We ran r2SCAN+rVV10 on rhombohedral K₃YI₆ (space group R3̄) and found that its unit-cell volume (hexagonal axes, Z = 3) is 1383 Å³.

We ran r2SCAN meta-GGA on tetragonal CaMn₄Al₈ (space group I4/mmm) and found that its cell volume is 409.5 Å³ and its number of atoms in the cell is 26.

We ran DFT (PBE) on NaHg2SI (space group P4/mmm) and found that its unit cell volume (5 atoms) is 158.9 Å³.

We ran WC on monoclinic Mg₂Ge₂P₃As (space group C2) and found that its unit-cell volume is 362.5 Å³ and its number of atoms in the cell is 16.

We ran DFT (PBEsol) on ψ-Au₃In₂ and found that its unit cell volume is 103.0 Å³ and its number of formula units Z is 1.

We ran PET-MAD-S 1.6 (machine-learned potential) on TlSe-type TlInTe₂ and found that its unit cell volume (16 atoms) is 545.2 Å³.

We ran r2SCAN meta-GGA on IrGa2 (space group Fm-3m) and found that its conventional cell volume is 203.1 Å³, its number of formula units Z is 4 and its volume per atom is 16.92 Å³.

We ran DFT (PBEsol) on cubic CrSn₄ (space group Im3̄m) and found that its volume of the unit cell (10 atoms) is 243.7 Å³.